DFT results

r2SCAN run on triclinic Co6NiRh4Ru (P-1, triclinic) (remark: doubtful) finished: cell volume V = 147.3 Å³, number of formula units Z = 1, volume per atom = 12.27 Å³
revPBE run on Sc4AlN5 (I4/mmm) finished: cell volume V (20 atoms) = 223.4 Å³, volume per atom = 11.17 Å³
PBEsol run on monoclinic Al15La3O37Zr5 (Cc, monoclinic) (remark: doubtful: the cell isn't fully relaxed) finished: cell volume V = 2650 Å³, number of formula units Z = 4, volume per atom = 11.04 Å³
PBE run on tetragonal Au2SbY5 (I4/mcm, tetragonal) finished: cell volume V (Z = 4) = 856.6 Å³
PBE run on trigonal Ni2RuSi6 (P-3m1, trigonal) finished: cell volume V = 126.5 Å³, number of formula units Z = 1, volume per atom = 14.05 Å³
r2SCAN run on monoclinic Hf2Ta3 (C2/m, monoclinic) finished: cell volume V (10 atoms) = 195.8 Å³
PBEsol run on rhombohedral Be4GeSn (R-3m, rhombohedral) finished: cell volume V (hexagonal axes) = 256.7 Å³, number of formula units Z = 3
r2SCAN+D3 run on NbS2Cl2 (C2/m) finished: cell volume V = 432.4 Å³, number of formula units Z = 4
r2SCAN+rVV10 run on orthorhombic Ga2LaP3 (Pmc21, orthorhombic) finished: cell volume V (48 atoms) = 1072 Å³, volume per atom = 22.34 Å³
r2SCAN run on rhombohedral Cm3CdO4 (R-3m, rhombohedral) finished: cell volume V (hexagonal axes) = 368.1 Å³, number of atoms in the cell = 24, volume per atom = 15.34 Å³
LDA run on triclinic AlGa2InO6 (P1, triclinic) finished: cell volume V = 107.5 Å³, number of formula units Z = 1
PBEsol run on orthorhombic BaCaO6Ti2 (Amm2, orthorhombic) finished: cell volume V = 247.1 Å³, number of atoms in the cell = 20